{"compound": "ScCoSi3", "space_group": "Cmmm", "method": "r2SCAN", "calculated energy band gap [eV]": 0.00}
{"compound": "SrCaCdAsSb", "space_group": "Cmc21", "system": "+2% uniaxial strain along [100], other dimensions held", "method": "r2SCAN+D4", "calculated energy band gap [eV]": 0.95}
{"compound": "Pb3SnMgTe5", "space_group": "No. 160", "method": "N12-SX", "calculated energy band gap [eV]": 0.88}
{"compound": "Cs2(OH)F", "space_group": "P21/m", "method": "HSE06", "calculated energy band gap [eV]": 5.45}
{"compound": "Ag2ZnPbSe4", "space_group": "I-4", "system": "on the lattice of Ag2ZnGeSe4", "method": "r2SCAN+rVV10", "calculated energy band gap [eV]": 0.00}
{"compound": "BaGa2B2O7", "space_group": "No. 155", "method": "r2SCAN+D4", "calculated energy band gap [eV]": 4.57}
{"compound": "NbRh2Zn", "space_group": "I4/mmm", "system": "(100) surface, 8.1 Å film", "method": "HISS", "calculated energy band gap [eV]": 0.00}
{"compound": "TlNiTeO6", "space_group": "P42nm", "method": "r2SCAN+U", "calculated energy band gap [eV]": 0.20}
{"compound": "Ta2Co", "space_group": "No. 140", "method": "HSEsol", "calculated energy band gap [eV]": 0.00, "observed": "band gap 0 eV (C16, a metal, no gap)"}
{"compound": "Cd2Ti3O8", "space_group": "No. 12", "method": "HSE06", "calculated energy band gap [eV]": 4.18}
{"compound": "LaYO2", "space_group": "No. 166", "method": "HSE06", "calculated energy band gap [eV]": 0.00}
{"compound": "ScGaAl2", "space_group": "P4/mmm", "method": "r2SCAN", "calculated energy band gap [eV]": 0.00}
{"compound": "CaAl2As2", "space_group": "No. 166", "method": "r2SCAN", "calculated energy band gap [eV]": 0.48}
{"compound": "calcium hexafluoroarsenate", "space_group": "No. 122", "method": "HSE06", "calculated energy band gap [eV]": 8.23}
{"compound": "CaLaCr2O6", "space_group": "No. 31", "method": "r2SCAN", "calculated energy band gap [eV]": 0.00}
{"compound": "Y5HfN6", "space_group": "No. 12", "system": "at 10 GPa", "method": "HSE06", "calculated energy band gap [eV]": 0.00}